When monoclinic Rb₂TiSi₆O₁₅ [Cc] is calculated with r²SCAN, the energy-harvesting figure of merit FOM_max is 0.47 GPa.